[PBEsol, harmonic] Au3LaSr [Cmcm]: ratio of the lowest phonon gap's upper edge to its lower (1 if there is no gap) by PBEsol = 1, zero-point energy by PBEsol = 15.3 meV per atom, vibrational entropy at 298 K by PBEsol = 253.5 J/(mol K)
[r2SCAN] Pt2WSi3 [Pmc2_1]: energy above hull = 0.0 meV/atom, cohesive energy = 6.11 eV/atom, states at Fermi level = 0.17 per eV per atom, unenhanced Sommerfeld coefficient = 2.34 mJ/(mol K²), density = 12.36 g/cm³, formation energy with spin-orbit coupling = -0.523 eV/atom
[r2SCAN] Ir3PaK2O12 [C2]: energy above hull = 71 meV/atom, cohesive energy = 5.07 eV/atom, states at Fermi level = 0.19 per eV per atom, unenhanced Sommerfeld coefficient = 7.9 mJ/(mol K²), density = 6.37 g/cm³, formation energy with spin-orbit coupling = -1.567 eV/atom
[r2SCAN+rVV10] Y6SiP2Te3 [C2/m]: energy above hull = 7 meV/atom, cohesive energy = 5.45 eV/atom, states at Fermi level = 0.33 per eV per atom, unenhanced Sommerfeld coefficient = 9.2 mJ/(mol K²), density = 5.32 g/cm³, formation energy with spin-orbit coupling = -1.656 eV/atom
[r2SCAN] Na(C2H5O2N)(NO3) [Cc]: vibrational entropy (50 K) = 36 J/(mol K), vibrational entropy (100 K) = 90 J/(mol K), vibrational entropy (200 K) = 174 J/(mol K), vibrational entropy (298 K) = 237 J/(mol K), vibrational entropy (600 K) = 386 J/(mol K), vibrational entropy (1000 K) = 526 J/(mol K)
[r2SCAN] GaZn4La2Si3 [P-4m2]: energy above hull = 25 meV/atom, cohesive energy = 3.56 eV/atom, states at Fermi level = 0.21 per eV per atom, unenhanced Sommerfeld coefficient = 4.9 mJ/(mol K²), density = 6.10 g/cm³
[r2SCAN] KBPO4F [Cc]: isochoric heat capacity (50 K) = 25.6 J/(mol K), isochoric heat capacity (100 K) = 55.2 J/(mol K), isochoric heat capacity (200 K) = 95.2 J/(mol K), isochoric heat capacity (298 K) = 123.2 J/(mol K), isochoric heat capacity (600 K) = 168.0 J/(mol K), isochoric heat capacity (1000 K) = 186.4 J/(mol K)
[PET-OMAD-S (machine-learned potential)] AuCaSrP [F-43m]: lowest optical phonon at the zone centre (negative if imaginary) = 80.35 cm⁻¹, mean linear thermal expansion coefficient at 300 K = 17.89 10⁻⁶/K, mean Grüneisen parameter at 300 K = 1.699, heat capacity at constant pressure at 300 K = 99.04 J/(mol K), entropy at 298.15 K = 168.20 J/(mol K)
[r2SCAN+rVV10] TlK2Br3 [Immm]: vibrational entropy (50 K) = 72.6 J/(mol K), vibrational entropy (100 K) = 153.0 J/(mol K), vibrational entropy (200 K) = 249.6 J/(mol K), vibrational entropy (298 K) = 307.8 J/(mol K), vibrational entropy (600 K) = 411.6 J/(mol K), vibrational entropy (1000 K) = 487.8 J/(mol K)
[r2SCAN, harmonic, at constant volume] PbPt2Dy2 [P4/mbm]: harmonic heat capacity at 298 K by r2SCAN = 123.0 J/(mol K)
[r2SCAN] Au5Sr6P [Immm]: energy above hull = 67 meV/atom, cohesive energy = 3.45 eV/atom, states at Fermi level = 0.47 per eV per atom, unenhanced Sommerfeld coefficient = 13.4 mJ/(mol K²), density = 7.81 g/cm³, formation energy with spin-orbit coupling = -0.839 eV/atom
[r2SCAN] RbFeCoAs2 [I-4m2]: energy above hull = 27 meV/atom, cohesive energy = 3.54 eV/atom, states at Fermi level = 0.18 per eV per atom, unenhanced Sommerfeld coefficient = 2.10 mJ/(mol K²), density = 5.27 g/cm³
[r2SCAN] TaMnRuRh [F-43m]: energy above hull = 0.0 meV/atom, cohesive energy = 6.25 eV/atom, states at Fermi level = 0.16 per eV per atom, unenhanced Sommerfeld coefficient = 1.56 mJ/(mol K²), density = 12.27 g/cm³, formation energy with spin-orbit coupling = -0.520 eV/atom
[PBEsol+DMFT] Co2FeSn3 [Cmmm] (remark: not the ground state): electronic heat capacity coefficient γ = 46.482 mJ/(mol K²)
[PET-MAD, harmonic, on a structure that the potential relaxed and DFT didn't] WIrAg2O6 [P-1]: ratio of the lowest phonon gap's upper edge to its lower (1 if there is no gap) by a learned potential = 1.07, zero-point energy by a learned potential = 60.1 meV per atom, vibrational entropy at 298 K by a learned potential = 279 J/(mol K)
[r2SCAN] La3Au3Zn8 [C2/m]: energy above hull = 14 meV/atom, cohesive energy = 2.94 eV/atom, states at Fermi level = 0.48 per eV per atom, unenhanced Sommerfeld coefficient = 16.0 mJ/(mol K²), density = 9.22 g/cm³, formation energy with spin-orbit coupling = -0.539 eV/atom